Calculated properties

## YAlGe2 in I4/mmm
r²SCAN results
remark: metallic, and in good metals electrons carry most of the heat
Pugh's ductility index (B/G): 1.48
longitudinal sound velocity: 4.88 km/s
shear wave velocity: 2.91 km/s
average speed of sound: 3.22 km/s
Debye temperature: 352 K
minimal lattice thermal conductivity (k$_{min}$): 0.80 W m-1 K-1

## monoclinic CrO$_{6}$Se$_{2}$ in P2$_{1}$/c, #14
r2SCAN+U results
Pugh's ductility index (B/G): 1.45
longitudinal sound velocity: 4.22 km/s
shear wave velocity: 2.53 km/s
average speed of sound: 2.80 km/s
Debye temperature: 343 K
minimal lattice thermal conductivity (k$_{min}$): 0.87 W m-1 K-1

## La8CoPd2 in C2/m
r²SCAN results
remark: metallic, and in good metals electrons carry most of the heat
Pugh's ductility index (B/G): 2.03
longitudinal sound velocity: 2.73 km/s
shear wave velocity: 1.49 km/s
average speed of sound: 1.66 km/s
Debye temperature: 156 K
minimal lattice thermal conductivity (k$_{min}$): 0.32 W m-1 K-1

## hexagonal NbMn$_{6}$Ge$_{6}$ (niobium manganese germanide) in P6/mmm, #191
r²SCAN results
remark: metallic, and in good metals electrons carry most of the heat
Pugh's ductility index (B/G): 1.42
longitudinal sound velocity: 6.06 km/s
shear wave velocity: 3.65 km/s
average speed of sound: 4.04 km/s
Debye temperature: 500 K
minimal lattice thermal conductivity (k$_{min}$): 1.3 W m-1 K-1

## CaIr2Sb2 in P4/nmm
r²SCAN results
remark: metallic, and in good metals electrons carry most of the heat
Pugh's ductility index (B/G): 4.06
longitudinal sound velocity: 4.03 km/s
shear wave velocity: 1.74 km/s
average speed of sound: 1.96 km/s
Debye temperature: 211 K
minimal lattice thermal conductivity (k$_{min}$): 0.54 W m-1 K-1

## triclinic C$_{12}$H$_{10}$N$_{2}$O$_{7}$S$_{2}$Zn$_{2}$ in P$\bar{1}$, #2
r2SCAN+rVV10 results
Pugh's ductility index (B/G): 2.37
longitudinal sound velocity: 3.87 km/s
shear wave velocity: 2.01 km/s
average speed of sound: 2.25 km/s
Debye temperature: 311 K
minimal lattice thermal conductivity (k$_{min}$): 0.94 W m-1 K-1

## Ag5Bi in Cmmm
r²SCAN results
remark: metallic, and in good metals electrons carry most of the heat
Pugh's ductility index (B/G): 4.30
longitudinal sound velocity: 3.23 km/s
shear wave velocity: 1.36 km/s
average speed of sound: 1.54 km/s
Debye temperature: 170 K
minimal lattice thermal conductivity (k$_{min}$): 0.46 W m-1 K-1

## orthorhombic Fe$_{14}$CoSi (iron cobalt silicide) in Cmmm, #65
r²SCAN results
remark: metallic, and in good metals electrons carry most of the heat
Pugh's ductility index (B/G): 2.34
longitudinal sound velocity: 5.98 km/s
shear wave velocity: 3.12 km/s
average speed of sound: 3.49 km/s
Debye temperature: 459 K
minimal lattice thermal conductivity (k$_{min}$): 1.3 W m-1 K-1

## hexagonal Ni$_{2}$HfGa intermetallic in P6$_{3}$/mmc, #194
r²SCAN results
remark: metallic, and in good metals electrons carry most of the heat
Pugh's ductility index (B/G): 2.24
longitudinal sound velocity: 5.08 km/s
shear wave velocity: 2.69 km/s
average speed of sound: 3.01 km/s
Debye temperature: 370 K
minimal lattice thermal conductivity (k$_{min}$): 1.0 W m-1 K-1

## tetragonal La$_{8}$InBi$_{5}$ intermetallic in I$\bar{4}$, #82
r2SCAN+rVV10 results
remark: metallic, and in good metals electrons carry most of the heat
Pugh's ductility index (B/G): 2.01
longitudinal sound velocity: 3.29 km/s
shear wave velocity: 1.80 km/s
average speed of sound: 2.01 km/s
Debye temperature: 184 K
minimal lattice thermal conductivity (k$_{min}$): 0.36 W m-1 K-1

## orthorhombic LaZn$_{5}$Al$_{7}$ intermetallic in Imm2, #44
r²SCAN results
remark: metallic, and in good metals electrons carry most of the heat
Pugh's ductility index (B/G): 2.80
longitudinal sound velocity: 4.98 km/s
shear wave velocity: 2.45 km/s
average speed of sound: 2.75 km/s
Debye temperature: 319 K
minimal lattice thermal conductivity (k$_{min}$): 0.84 W m-1 K-1

## cubic cobalt distannide in Fm$\bar{3}$m, #225
r²SCAN results
remark: metallic, and in good metals electrons carry most of the heat
Pugh's ductility index (B/G): 2.39
longitudinal sound velocity: 4.37 km/s
shear wave velocity: 2.26 km/s
average speed of sound: 2.53 km/s
Debye temperature: 281 K
minimal lattice thermal conductivity (k$_{min}$): 0.69 W m-1 K-1

## rhombohedral RbHoO$_{2}$ (rubidium holmium oxide) in R$\bar{3}$m, #166
r²SCAN results
Pugh's ductility index (B/G): 1.68
longitudinal sound velocity: 4.85 km/s
shear wave velocity: 2.79 km/s
average speed of sound: 3.10 km/s
Debye temperature: 360 K
minimal lattice thermal conductivity (k$_{min}$): 0.88 W m-1 K-1

## tetragonal Ru$_{5}$Sn$_{7}$ intermetallic in I4mm, #107
r²SCAN results
remark: metallic, and in good metals electrons carry most of the heat
Pugh's ductility index (B/G): 2.52
longitudinal sound velocity: 4.81 km/s
shear wave velocity: 2.45 km/s
average speed of sound: 2.75 km/s
Debye temperature: 303 K
minimal lattice thermal conductivity (k$_{min}$): 0.74 W m-1 K-1

## SrPtAs2 in Cmcm
r²SCAN results
remark: metallic, and in good metals electrons carry most of the heat
Pugh's ductility index (B/G): 2.57
longitudinal sound velocity: 3.98 km/s
shear wave velocity: 2.02 km/s
average speed of sound: 2.26 km/s
Debye temperature: 240 K
minimal lattice thermal conductivity (k$_{min}$): 0.57 W m-1 K-1

## Sr2RhPt3 in R-3m
r²SCAN results
remark: metallic, and in good metals electrons carry most of the heat
Pugh's ductility index (B/G): 2.16
longitudinal sound velocity: 4.16 km/s
shear wave velocity: 2.23 km/s
average speed of sound: 2.49 km/s
Debye temperature: 274 K
minimal lattice thermal conductivity (k$_{min}$): 0.66 W m-1 K-1